DFT results

When trigonal NbWS$_3$Se (P3m1, no. 156) is calculated with LDA, the unit cell volume (6 atoms) is 110.4 Å³.
When monoclinic CaMnF$_5$ (C2/c, no. 15) is calculated with r2SCAN, the unit cell volume (28 atoms) is 404.6 Å³ and the volume per atom is 14.45 Å³.
We ran r2SCAN on Ba2GdAmO6 (Fm-3m) and found that its unit cell volume is 665.6 Å³, its number of formula units Z is 4 and its volume per atom is 16.64 Å³.
We ran PBEsol+D3(BJ) on K2AuLiTe2 (C2/m) and found that its unit cell volume is 391.1 Å³ and its number of atoms in the cell is 12.
We ran r2SCAN+SOC on tetragonal CdPbS$_2$ (P4/mmm, no. 123) and found that its unit cell volume (4 atoms) is 93.71 Å³ and its volume per atom is 23.43 Å³.
We ran MEAM (force field) on tetragonal FeCo$_8$ (I4/mmm, no. 139) and found that its unit cell volume is 201.1 Å³, its number of atoms in the cell is 18 and its volume per atom is 11.17 Å³.
We ran MACE-MPA-0+D3(BJ) (machine-learned potential) on orthorhombic ScBN$_2$ (Pmn2$_1$, no. 31) and found that its unit cell volume is 70.13 Å³ and its number of formula units Z is 2.
We ran r2SCAN on Sc3Sb4 (P4/nmm) and found that its unit cell volume is 356.7 Å³ and its number of atoms in the cell is 14.
We ran PET-OMat-S (machine-learned potential) on orthorhombic BaSr$_2$CdTe$_4$ (Cmmm, no. 65) and found that its unit cell volume (Z = 2) is 595.4 Å³.
When rhombohedral Li$_2$MgB$_4$H (R$\bar{3}$m, no. 166) is calculated with r2SCAN, the unit cell volume (hexagonal axes, Z = 3) is 223.0 Å³ and the volume per atom is 9.290 Å³.
We ran HSE06 on tetragonal Sc$_2$MnAuC (P4/mmm, no. 123) (remark: not the ground state) and found that its unit cell volume (Z = 1) is 82.32 Å³.
We ran rVV10 on LaGdH2I4 (C2/m) and found that its unit cell volume is 921.2 Å³ and its number of formula units Z is 4.